{"compound": "amorphous SiO2-Al2O3 (molar ratio 88.9:11.1)", "method": "r2SCAN meta-GGA", "remark": "a learned potential made the glass", "low-frequency dielectric constant": 4.25}
{"compound": "amorphous Te49Se39Ge12", "method": "r2SCAN meta-GGA", "remark": "a learned potential made the glass", "low-frequency dielectric constant": 22.348}
{"compound": "amorphous SiO2-GeO2-Al2O3 (molar ratio 51.7:36:12.4)", "method": "r2SCAN meta-GGA", "remark": "a learned potential made the glass", "low-frequency dielectric constant": 4.814}
{"compound": "amorphous In2O3-MgO (molar ratio 68.1:31.9)", "method": "r2SCAN meta-GGA", "remark": "a learned potential made the glass", "low-frequency dielectric constant": 15.469}
{"compound": "amorphous Ta2O5-SiO2 (molar ratio 63.9:36.1)", "method": "r2SCAN meta-GGA", "remark": "a learned potential made the glass", "low-frequency dielectric constant": 14.6}
{"compound": "amorphous Ge36Hf27Ta26Si11 oxide", "method": "r2SCAN meta-GGA", "remark": "a learned potential made the glass", "low-frequency dielectric constant": 11.025}
{"compound": "amorphous SiO2-MgO-Y2O3 (molar ratio 77.7:16:6.4)", "method": "r2SCAN meta-GGA", "remark": "a learned potential made the glass", "low-frequency dielectric constant": 6.141}
{"compound": "amorphous Zn78Sn22 oxide", "method": "r2SCAN meta-GGA", "remark": "a learned potential made the glass", "low-frequency dielectric constant": 13.716}